DFT results

At the LDA level, rhombohedral In4GaAs4Sb (#160) shows a unit cell volume (hexagonal axes) of 828.4 Å³, a number of atoms in the cell of 30 and a volume per atom of 27.61 Å³.
According to LDA, monoclinic AuInCl4 (#12) has a volume of the unit cell (12 atoms) of 282.0 Å³.
According to B1WC, LaMnSbO6 (P312) has a cell volume (9 atoms) of 116.4 Å³.
At the r2SCAN+rVV10 level, NbWTiC3 (P3m1) shows a unit cell volume of 79.68 Å³ and a number of atoms in the cell of 6.